Simulation summary

Crystal	Space group	Theory	Result
cubic Ta2CrRu	Fm-3m, #225	DFT-LDA	unit cell volume 234.1 Å³; number of atoms in the cell 16
monoclinic Zn8Ge3SiO16	P2, #3	r²SCAN	unit cell volume 285.6 Å³; number of formula units Z 1
orthorhombic Nb3AlN	Cmcm, #63	r²SCAN	conventional cell volume (Z = 4) 293.6 Å³
monoclinic ScAl3O6	Cm, #8	r²SCAN	unit cell volume 205.6 Å³; number of atoms in the cell 20
LaPt2B2C	I4/mmm	PET-MAD-S 1.6 (machine-learned potential)	unit cell volume 161.2 Å³; number of atoms in the cell 12
trigonal Ga4N3P	P3m1, #156	r²SCAN+SOC	unit cell volume 106.6 Å³; number of atoms in the cell 8; volume per atom 13.32 Å³
monoclinic CsK3Ag2SbBi	Pm, #6	PET-MAD-S 1.6 (machine-learned potential)	volume of the unit cell (Z = 1) 297.1 Å³; volume per atom 37.14 Å³
rhombohedral CdHg3ZnTe5	R3m, #160	AM05	volume of the unit cell (hexagonal axes) 1008 Å³; number of formula units Z 3
rhombohedral WTiC2	R-3m, #166	DFT-LDA	unit cell volume (hexagonal axes) 117.8 Å³; number of atoms in the cell 12
SrMnIn3	Pm-3m	HSE	cell volume V (5 atoms) 142.7 Å³
trigonal AgBaGaF6	P312, #149	PET-MAD-S 1.6 (machine-learned potential)	unit cell volume 152.9 Å³; number of formula units Z 1; volume per atom 16.99 Å³
Ag3VO4	C2/c	PW91	unit cell volume (Z = 4) 482.4 Å³
rhombohedral Pb4SSe2Te	R3m, #160	SevenNet-0 (machine-learned potential)	cell volume V (hexagonal axes) 734.8 Å³; number of atoms in the cell 24; volume per atom 30.62 Å³
moganite (silicon dioxide)	-	GGA-PBEsol	unit cell volume 469.1 Å³; number of atoms in the cell 36; volume per atom 13.03 Å³
monoclinic mercuric molybdate (HgMoO4)	C2/c, #15	r²SCAN	cell volume 330.7 Å³; number of atoms in the cell 24; volume per atom 13.78 Å³
Ti2InN MAX phase	-	r²SCAN	unit cell volume (Z = 2) 114.4 Å³
Heusler Co2MnGa	-	r²SCAN	volume of the conventional unit cell (Z = 4) 183.0 Å³
orthorhombic ScInSnAl	Pmmm, #47	TM	cell volume 82.93 Å³; number of formula units Z 1
vacancy-ordered double perovskite caesium hexachloroplumbate(IV)	-	MACE-MPA-0+D3(BJ) (machine-learned potential)	unit-cell volume 1175 Å³; number of formula units Z 4
triclinic GeSSe	P1, #1	GGA-PBEsol	unit cell volume (Z = 4) 301.3 Å³
triclinic LiCdInSe3	P1, #1	PET-OMAD-S (machine-learned potential)	unit cell volume 159.1 Å³; number of atoms in the cell 6
trigonal GeSiO4	P321, #150	PET-OMat-S (machine-learned potential)	volume of the unit cell (12 atoms) 206.1 Å³
orthorhombic HfZrNi2Ge2	Pmn21, #31	PET-OMat-S (machine-learned potential)	unit cell volume 186.5 Å³; number of formula units Z 2
tetragonal Tl2SnSe5	I4/mcm, #140	r²SCAN+rVV10	conventional cell volume (32 atoms) 881.3 Å³
NbSSe	R3m	r²SCAN+rVV10	unit cell volume (hexagonal axes) 189.1 Å³; number of atoms in the cell 9
hexagonal Sr2NiAu	P63/mmc, #194	vdW-DF2	volume of the conventional unit cell 276.4 Å³; number of formula units Z 2
monoclinic Pd2Cd3	P2/m, #10	r²SCAN+rVV10	conventional cell volume 174.1 Å³; number of atoms in the cell 10
LaBe2H7	P41212	r²SCANh	cell volume V 320.4 Å³; number of atoms in the cell 40
Nd4Si2PO8Cl	P21/m	r²SCAN	conventional cell volume (32 atoms) 492.8 Å³; volume per atom 15.40 Å³
rhombohedral CaLu2ZrO6	R3, #146	MACE-MPA-0+D3(BJ) (machine-learned potential)	unit cell volume (hexagonal axes, Z = 3) 407.3 Å³
trigonal GaAl2P3	P3m1, #156	PET-OMAD-S (machine-learned potential)	conventional cell volume (6 atoms) 122.1 Å³
Pb2SbNbO6	Amm2	AM05	volume of the unit cell 329.0 Å³; number of formula units Z 2